Computed values

Formula & Symmetry & Theory & Result \\
\hline
ScAgTe2 (scandium silver telluride) & P3m1, trigonal & TPSS & unit cell volume 117.3 Å³; number of atoms in the cell 4 \\
In2ScAlN4 & R3m & PET-OMat-S (machine-learned potential) & unit cell volume (hexagonal axes) 276.1 Å³; number of formula units Z 3 \\
Zn-Co-Ni compound Zn2CoNi & C2/m, monoclinic & DFT (PBEsol) & unit cell volume 92.84 Å³; number of formula units Z 2; volume per atom 11.61 Å³ \\
bismuth(III) arsenate (BiAsO4) & I4_1/a, tetragonal & DFT (PBEsol) & unit cell volume (24 atoms) 303.7 Å³ \\
Al3GaS3Se3 & R3 & hybrid DFT (HSE06) & unit cell volume (hexagonal axes) 568.8 Å³; number of formula units Z 3 \\
Zr2P3S & P4mm, tetragonal & DFT (r2SCAN) & unit cell volume 101.9 Å³; number of atoms in the cell 6 \\
ZnHgSe2 (zinc mercury selenide) & P-4m2, tetragonal & DFT-LDA & unit cell volume 98.03 Å³; number of formula units Z 1 \\
In3GaSe4 (indium gallium selenide) & Pm, monoclinic & r2SCAN+D3(BJ) & unit cell volume 225.5 Å³; number of formula units Z 1; volume per atom 28.19 Å³ \\
Ta3NbC2 & P3m1 & PET-MAD-S 1.6 (machine-learned potential) & unit cell volume 83.32 Å³; number of atoms in the cell 6; volume per atom 13.89 Å³ \\
Cd2AsI & I-42d, tetragonal & AM05 & unit cell volume (Z = 4) 538.1 Å³ \\
Mg3Mn2Si4O14 & C2/c, monoclinic & r2SCAN+U & unit cell volume 1041 Å³; number of atoms in the cell 92; volume per atom 11.31 Å³ \\
Rb2MgSnCl6 (rubidium magnesium tin chloride) & Fm-3m, cubic & r2SCAN+rVV10 & unit cell volume 1150 Å³; number of formula units Z 4; volume per atom 28.76 Å³ \\
In2AsP & I-42d, tetragonal & hybrid DFT (HSE06) & unit cell volume 433.1 Å³; number of atoms in the cell 16 \\
Cs2KAcI6 (cesium potassium actinium iodide) & P2_1/c, monoclinic & r2SCAN+rVV10 & unit cell volume 1009 Å³; number of atoms in the cell 20; volume per atom 50.43 Å³ \\
SnZn3TeSe3 & Pm & PET-MAD-S 1.6 (machine-learned potential) & unit cell volume (Z = 1) 211.3 Å³ \\
As2O5Te & C2/c, monoclinic & DFT (r2SCAN) & unit cell volume (32 atoms) 569.3 Å³ \\
In5Sb3As2 & C2, monoclinic & hybrid DFT (HSE06) & unit cell volume (20 atoms) 644.6 Å³ \\
Sr4Zr3O10 & Pbca & DFT (r2SCAN) & unit cell volume 988.0 Å³; number of atoms in the cell 68 \\
TiMoSi2 (titanium molybdenum silicide) & P2_1, monoclinic & DFT (r2SCAN) & unit cell volume 117.0 Å³; number of formula units Z 2 \\
Cs2SrZnBr6 (cesium strontium zinc bromide) & Fm-3m, cubic & MACE-MPA-0 (machine-learned potential) & unit cell volume (Z = 4) 1480 Å³ \\
SnWO5 (tin tungsten oxide) & Cc, monoclinic & MS2 & unit cell volume 335.0 Å³; number of atoms in the cell 28 \\
CsIn2NpCl6 (cesium indium neptunium chloride) & R3, rhombohedral & r2SCAN+U & unit cell volume (hexagonal axes, Z = 3) 1106 Å³ \\
BaTiN2 & Cmce & DFT (r2SCAN) & unit cell volume 569.3 Å³; number of formula units Z 8 \\
wurtzite boron phosphide & P6_3mc, hexagonal & r2SCAN+rVV10 & unit cell volume (4 atoms) 46.39 Å³ \\